formula & space group & functional & result \\
\hline
Ni$_5$Pt$_6$In & No. 10 & DFT (r2SCAN) & product of resistivity and electron mean free path along the least favourable axis 13.8 ×10⁻¹⁶ Ω m²; spin polarization of the current 64 % \\
Ba$_2$ZnSe$_2$F$_2$ & No. 115 & DFT (r2SCAN) & root-mean-square displacement of barium along the c axis at 298 K 0.107 Å; 298 K rms displacement ⟨u_⊥c²⟩^(1/2) of barium atoms 0.091 Å; root-mean-square displacement of zinc along the c axis at 298 K 0.100 Å; 298 K rms displacement ⟨u_⊥c²⟩^(1/2) of zinc atoms 0.112 Å; root-mean-square displacement of selenium along the c axis at 298 K 0.105 Å; 298 K rms displacement ⟨u_⊥c²⟩^(1/2) of selenium atoms 0.098 Å \\
MgIn$_{12}$Ga$_6$ & No. 148 & DFT (r2SCAN) & Ga 4p orbital occupancy per atom 2.0; centroid of the occupied Ga 4p PDOS (E$_F$ = 0) -3.58 eV \\
SrMgAl$_2$Sn & No. 44 & DFT (r2SCAN) & ε′(633 nm) 11; optical dielectric constant (imaginary part, 633 nm) 25 \\